r2SCAN run on Y2PdSi3 (Imm2) finished: E above hull = 56 meV/atom, cohesive energy Ec = 5.30 eV/atom, density of states at the Fermi level = 0.48 per eV per atom, γ_bare = 6.72 mJ/(mol K²), crystallographic density Dx = 5.26 g/cm3
r2SCAN run on Mo1 Sc1 (#129) finished: E above hull = 19 meV/atom, cohesive energy Ec = 4.81 eV/atom, density of states at the Fermi level = 0.68 per eV per atom, γ_bare = 3.22 mJ/(mol K²), crystallographic density Dx = 5.99 g/cm3
r2SCAN run on Ag4 Ca1 Mg1 Zn2 (#166) finished: E above hull = 82 meV/atom, cohesive energy Ec = 2.41 eV/atom, density of states at the Fermi level = 0.30 per eV per atom, γ_bare = 5.68 mJ/(mol K²), crystallographic density Dx = 6.97 g/cm3
r2SCAN run on Pt4Ag (Immm) finished: E above hull = 52 meV/atom, cohesive energy Ec = 5.10 eV/atom, density of states at the Fermi level = 1.19 per eV per atom, γ_bare = 14.05 mJ/(mol K²), crystallographic density Dx = 18.91 g/cm3
r2SCAN+rVV10 run on CuTeSe2 (Cm) finished: E above hull = 119 meV/atom, cohesive energy Ec = 3.00 eV/atom, density of states at the Fermi level = 0.23 per eV per atom, γ_bare = 2.16 mJ/(mol K²), crystallographic density Dx = 6.07 g/cm3, formation energy per atom including spin-orbit coupling = 0.007 eV/atom
r2SCAN run on Ga1 Zr3 (#223) finished: E above hull = 73 meV/atom, cohesive energy Ec = 5.30 eV/atom, density of states at the Fermi level = 0.99 per eV per atom, γ_bare = 9.28 mJ/(mol K²), crystallographic density Dx = 6.85 g/cm3
r2SCAN run on Mn2 Nb3 V1 (#123) finished: E above hull = 111 meV/atom, cohesive energy Ec = 5.04 eV/atom, density of states at the Fermi level = 0.56 per eV per atom, γ_bare = 7.86 mJ/(mol K²), crystallographic density Dx = 8.28 g/cm3
r2SCAN run on YAgAl2 (Cmcm) finished: E above hull = 48 meV/atom, cohesive energy Ec = 3.97 eV/atom, density of states at the Fermi level = 0.39 per eV per atom, γ_bare = 3.72 mJ/(mol K²), crystallographic density Dx = 5.28 g/cm3
r2SCAN run on Ca4Ir3 (C2/c) finished: E above hull = 0.0 meV/atom, cohesive energy Ec = 4.66 eV/atom, density of states at the Fermi level = 0.50 per eV per atom, γ_bare = 8.26 mJ/(mol K²), crystallographic density Dx = 7.03 g/cm3, formation energy per atom including spin-orbit coupling = -0.412 eV/atom
r2SCAN run on Ga1 Y2 Zn16 (#160) finished: E above hull = 4 meV/atom, cohesive energy Ec = 2.10 eV/atom, density of states at the Fermi level = 0.18 per eV per atom, γ_bare = 8.0 mJ/(mol K²), crystallographic density Dx = 7.28 g/cm3
r2SCAN+rVV10 run on Mo1 S6 Ta2 (#12) finished: E above hull = 63 meV/atom, cohesive energy Ec = 5.65 eV/atom, density of states at the Fermi level = 0.26 per eV per atom, γ_bare = 5.40 mJ/(mol K²), crystallographic density Dx = 6.12 g/cm3, formation energy per atom including spin-orbit coupling = -1.072 eV/atom
r2SCAN run on SrRhCuSi2 (I-4m2) finished: E above hull = 95 meV/atom, cohesive energy Ec = 4.69 eV/atom, density of states at the Fermi level = 0.55 per eV per atom, γ_bare = 6.50 mJ/(mol K²), crystallographic density Dx = 5.85 g/cm3